Simulation summary

Sr2NiRhO6 (space group P21/c) by r²SCAN+U => largest spin moment within a sphere 1.66 μB, best other order less best altermagnet -13 meV per magnetic atom
La4SiBiSe2 (space group P2/m, #10) by r²SCAN+rVV10 => elastic constant (C44) 51.5 GPa, elastic constant (C55) 50.0 GPa, elastic constant (C66) 38.4 GPa, elastic constant (C15) -21.2 GPa, elastic constant (C25) 18.5 GPa, elastic constant (C35) 0.6 GPa